First-principles data

thorium mononitride (100) [Fm-3m] covered by Hf3Ge2(100) [P4/mbm] by r2SCAN+rVV10 -> work of separation W_sep 2.95 J m-2, shortest nearest-neighbour distance across the interface 2.13 Å, Φ(film) − Φ(substrate) 0.92 eV
Cu2MgSiS4(010) [Pmn2_1] covered by barium hexafluorotitanate (11-20) [R-3m] by r2SCAN+rVV10 -> work of separation W_sep 0.23 J m-2, shortest nearest-neighbour distance across the interface 2.23 Å, interface dipole Δ -0.32 eV
RbErO2(0001) [R-3m] covered by palladium(II) selenide (100) [P4_2/mbc] by r2SCAN+rVV10 -> work of separation W_sep 0.506 J m-2, shortest nearest-neighbour distance across the interface 3.33 Å, interface dipole Δ 3.86 eV
tin(100) bonded to B-type pentoxide-type tantalum pentoxide (100) by r2SCAN+rVV10 (remark: this method failed a lab check: a work of adhesion's change between two substrates) -> work of separation W_sep 0.470 J m-2, Wad (capped at 2γ_metal) 0.469 J m-2, wetting angle 102 °
lead sulfide (111) [Fm-3m] covered by bismuth oxide (10-1) [P2_1/c] by r2SCAN+rVV10 -> work of separation W_sep 0.38 J m-2, shortest nearest-neighbour distance across the interface 2.38 Å, interface dipole Δ -0.60 eV
Pnma SnS(100) on F-43m ZnTe(110) by r2SCAN+rVV10 -> work of separation W_sep 0.26 J m-2, shortest nearest-neighbour distance across the interface 3.53 Å, interface dipole Δ -0.10 eV
InGaO3(0001) [P6_3/mmc] covered by cuprous oxide (111) [Pn-3m] by r2SCAN+rVV10 -> work of separation W_sep 1.18 J m-2, shortest nearest-neighbour distance across the interface 1.87 Å, interface dipole Δ 0.64 eV
silver(111) [Fm-3m] covered by tantalum disulfide (0001) [P6_3/mmc] by r2SCAN+rVV10 -> work of separation W_sep 1.29 J m-2, shortest nearest-neighbour distance across the interface 2.60 Å, Φ(film) − Φ(substrate) 1.67 eV
CuPN2(110) [I-42d] covered by diniobium carbide (100) [Pnma] by r2SCAN+rVV10 (remark: this method failed a lab check: work of separation) -> work of separation W_sep 3.55 J m-2
silicon diselenide (100) [Ibam] covered by antimony telluride (0001) [R-3m] by r2SCAN+rVV10 -> work of separation W_sep 0.15 J m-2, shortest nearest-neighbour distance across the interface 3.76 Å, interface dipole Δ 0.08 eV
ScAlN2(010) [Pmc2_1] [wurtzite (10-10)] covered by zirconium germanate (001) [I4_1/a] by r2SCAN+rVV10 -> work of separation W_sep 1.74 J m-2, shortest nearest-neighbour distance across the interface 2.05 Å, interface dipole Δ 1.67 eV
titanium aluminide (101) bonded to rutile-type osmium dioxide (110) by r2SCAN+rVV10 (remark: this method failed its lab check) -> work of separation W_sep 4.07 J m-2, Wad (capped at 2γ_metal) 4.07 J m-2, wetting angle 8 °
tin dioxide (110) [P4_2/mnm] covered by silver subfluoride (10-10) [P-3m1], lattice match 2 by r2SCAN+rVV10 (remark: this method failed a lab check: work of separation) -> work of separation W_sep 1.33 J m-2
lanthanum oxyorthosilicate (10-1) [P2_1/c] covered by LaMg2(110) [Fd-3m] by r2SCAN+rVV10 (remark: this method failed a lab check: work of separation) -> work of separation W_sep 1.05 J m-2
cadmium sulfide (11-20) [P6_3mc] covered by aluminum fluoride (01-12) [R-3c] by r2SCAN+rVV10 -> work of separation W_sep 0.934 J m-2, shortest nearest-neighbour distance across the interface 2.25 Å, interface dipole Δ 1.97 eV
R-3c LaCuO3(01-12) on Pm-3m PrHg(100), fit 3 by r2SCAN+rVV10 -> work of separation W_sep 7.21 J m-2, shortest nearest-neighbour distance across the interface 2.30 Å, Φ(film) − Φ(substrate) 3.20 eV
Fm-3m Au(110) on Fm-3m Fe3Al(110), fit 4 by r2SCAN+rVV10 -> work of separation W_sep 3.13 J m-2, shortest nearest-neighbour distance across the interface 2.53 Å, Φ(film) − Φ(substrate) 0.254 eV
barium triselenide (001) [P-42_1m] covered by niobium-germanium(100) [Pm-3n] by r2SCAN+rVV10 (remark: this method failed a lab check: work of separation) -> work of separation W_sep 3.18 J m-2
gallium nitride (11-20) [P6_3mc] covered by lithium triborate (210) [Pna2_1] by r2SCAN+rVV10 -> work of separation W_sep 1.10 J m-2, shortest nearest-neighbour distance across the interface 1.45 Å, interface dipole Δ 0.137 eV
CaZn2As2(10-11) [P-3m1] covered by copper disulfide (100) [Pa-3] by r2SCAN+rVV10 (remark: this method failed a lab check: work of separation) -> work of separation W_sep 0.69 J m-2
thallium(0001) bonded to litharge-type tin monoxide (001) by r2SCAN+rVV10 (remark: this method failed a lab check: a work of adhesion's change between two substrates) -> work of separation W_sep 0.430 J m-2, Wad (capped at 2γ_metal) 0.430 J m-2, wetting angle 94.8 °
Pnma Li3PO4(101) on P63mc GaN(0001)B, fit 2 by r2SCAN+rVV10 -> work of separation W_sep 1.37 J m-2, shortest nearest-neighbour distance across the interface 1.88 Å
Fm-3m Ca(111) on Fm-3m PrH2(111) by r2SCAN+rVV10 -> work of separation W_sep 1.21 J m-2, shortest nearest-neighbour distance across the interface 2.33 Å, Φ(film) − Φ(substrate) 0.253 eV
MgAl2Se4(0001) [R-3m] covered by Bi2Te2S(0001) [R-3m] by r2SCAN+rVV10 -> work of separation W_sep 0.20 J m-2, shortest nearest-neighbour distance across the interface 3.73 Å, interface dipole Δ 0.08 eV